DFT results

MgZnO2 (Pna21) by r2SCAN -> phonon-induced slope of Eg(T) at 300 K without thermal expansion -0.53 meV/K, zero-point vibrational correction to the bandgap without lattice expansion -364 meV, constant-volume vibrational band-gap renormalisation at 300 K -451 meV
rocksaline MgMoN2 by r2SCAN -> lattice dilation term of the bandgap temperature coefficient at 300 K -0.02 meV/K, lattice expansion contribution to the zero-point renormalization of the band gap -14 meV, lattice-expansion term of the band-gap renormalisation at 300 K -16 meV
cubic ZnO2 by r2SCAN -> phonon-induced slope of Eg(T) at 300 K without thermal expansion -0.84 meV/K, zero-point vibrational correction to the bandgap without lattice expansion -917 meV, constant-volume vibrational band-gap renormalisation at 300 K -1027 meV